First-principles data

ilmenite-type CuO3V(0001) surface (R-3, no. 148), Cu termination above 3 O, from the bulk band edges by r²SCAN -> surface ionization energy 4.83 eV
mixed-valence perovskite AuCsI3(101) surface, half a plane of Cs termination above 2 I, from the bulk band edges by HSE06 -> surface ionization energy 5.96 eV
B3O12PaTa2(10-1) surface (P-1, no. 2) by r²SCAN -> surface ionization energy 7.27 eV
Cl6Cs2Zr(111) surface (Fm-3m, no. 225), d_slab = 12.0 Å by r²SCAN -> surface ionization energy 7.16 eV
I6Rb2Re(111) surface (Fm-3m, no. 225), d_slab = 6.5 Å by TASK (remark: not the ground state) -> surface ionization energy 5.92 eV
Br2Cl4Cs2Ge(101) surface (I4/mmm, no. 139), d_slab = 11.9 Å by r²SCAN -> surface ionization energy 6.47 eV
CaLa2O6Zr(010) surface (P21/c, no. 14), d_slab = 6.0 Å by SG4 -> surface ionization energy 4.91 eV
TlI-type SSn(111) surface, SSn termination above SSn, from the bulk band edges by r2SCAN+rVV10 -> surface ionization energy 4.47 eV; vs observed: SSn (Pnma): surface ionisation energy 4.71 eV (single crystal, 300 K, XPS)
MgCdTe2 (Pmc21), (100) surface, ending in CdTe over MgTe, from the bulk band edges by r2SCAN+rVV10 -> surface ionization energy 5.88 eV
NiSO4 (Cmcm), (110) surface, ending in O over S and 2 O, from the bulk band edges by r2SCAN+U -> surface ionization energy 10.12 eV
In4Sn3O12 (P1), (01-1) surface, ending in 2 O over O, 2 O and InO, from the bulk band edges by HSE06 -> surface ionization energy 8.10 eV
Sr2Sn (Pnma), (100) surface, ending in Sr over Sr, from the bulk band edges by HSE06 -> surface ionization energy 2.30 eV
Fe2(SeO4)3 (P21/c), (010) surface, ending in O (out of Se2O3) over 2 O, O, half a plane of Se, O, Se2O2 (out of Se2O3), O, 2 O, 2 Fe, O, 2 O, O, 2 Fe, 2 O, O, Se2O3, O, 2 O, O and 2 Se, from the bulk band edges by r2SCAN+U -> surface ionization energy 10.07 eV
AgCu2S4Ta(101) surface (P-42m, no. 111), half a plane of AgCu termination above S, from the bulk band edges by HSE06 -> surface ionization energy 6.05 eV
CsLi2Sb(100) surface (Pmmn, no. 59), d_slab = 14.3 Å by HSE06 -> surface ionization energy 3.69 eV
CrF6W(10-14) surface (R-3, no. 148), F termination above F and CrWF2, from the bulk band edges by r2SCAN+U -> surface ionization energy 6.59 eV
AlCrF6(11-20) surface (R-3, no. 148), d_slab = 7.4 Å by PBEsol -> surface ionization energy 7.45 eV
AgCuHgSiSe4 (I-4), (103) surface, ending in Ag over Se, from the bulk band edges by HSE06 -> surface ionization energy 5.79 eV
Al2CaO4(11-20) surface (P63, no. 173), O termination above 2 Al, from the bulk band edges by HSE06 -> surface ionization energy 8.47 eV
Al2As4Ba2Mg(010) surface (C2/m, no. 12), d_slab = 4.0 Å by PBEsol -> surface ionization energy 3.69 eV
C2Mg, thin film exposing the (110) face, around 14 angstroms thick, outermost carbon swapped out for silicon by r²SCAN -> ionization energy 5.66 eV
CoMnO12V4(010) surface (P1, no. 1), O (out of VO) termination above V (out of VO) and 2 O, from the bulk band edges by HSE06 -> surface ionization energy 8.24 eV
H2O2Sr(101) surface (Pnma, no. 62), half a plane of O termination above 2 H, from the bulk band edges by HSE06 -> surface ionization energy 6.54 eV
BeTe2Zn(010) surface (Cm, no. 8), d_slab = 4.1 Å by HISS -> surface ionization energy 6.29 eV